Computed values

According to PET-OMAD-S (machine-learned potential), chalcopyrite AgGaSe2 (I-42d, #122) has a cell volume V (16 atoms) of 388.9 Å³.

According to r²SCAN, BaCdGaGe2 (I-4m2) has a cell volume V (Z = 2) of 243.6 Å³ and a volume per atom of 24.36 Å³.

At the GGA-PBEsol level, Mg2LaNbO6 (R3, #146) shows a cell volume V (hexagonal axes) of 357.0 Å³ and a number of formula units Z of 3.

According to MACE-MPA-0+D3(BJ) (machine-learned potential), Cu4Sb4Se3STe4 (Pm, #6) has a cell volume V of 392.2 Å³ and a number of atoms in the cell of 16.

According to SevenNet-l3i5 (machine-learned potential), Zr3Mo2WN6 (P3m1, #156) has a cell volume V of 136.0 Å³ and a number of atoms in the cell of 12.

According to PET-OMat-S (machine-learned potential), CaMgMn2Bi4 (Pmm2, #25) has a cell volume V (8 atoms) of 211.4 Å³.

At the r²SCAN level, La2CuZn4Ge3 (P-4m2, #115) shows a cell volume V of 190.7 Å³ and a number of formula units Z of 1.

According to r2SCAN+U+rVV10, Fe2MoI6 (P-1, #2) has a cell volume V of 305.0 Å³ and a number of atoms in the cell of 9.

According to r²SCAN, LaYHgZn (F-43m) has a cell volume V (16 atoms) of 422.6 Å³ and a volume per atom of 26.41 Å³.

At the r²SCAN level, Hf(AsO4)Cl (P-1, #2) shows a cell volume V (14 atoms) of 213.1 Å³.

At the PET-OMat (a learned potential that was trained on PBE), at its own relaxed structure and not DFT's level, orthorhombic SnSe (Pnma, #62) shows a cell volume V (Z = 4) of 226.6 Å³ and a volume per atom of 28.33 Å³.

According to MS-PBEl, cubic Laves phase SrPd2 (Fd-3m) has a cell volume V of 488.9 Å³ and a number of atoms in the cell of 24.

According to HSE, BeSiAs2 (Pmc2_1, #26) has a cell volume V (Z = 2) of 150.8 Å³.

At the GGA-PBEsol level, Hf6Al2O (P-3m1) shows a cell volume V of 162.0 Å³ and a number of atoms in the cell of 9.

At the r²SCAN level, rhombohedral perovskite PrNiO3 (remark: doubtful) shows a cell volume V (hexagonal axes, 30 atoms) of 330.0 Å³ and a volume per atom of 11.00 Å³.

According to PET-OMat-S (machine-learned potential), La2CoSi2 (C2/m) has a cell volume V (20 atoms) of 444.7 Å³ and a volume per atom of 22.23 Å³.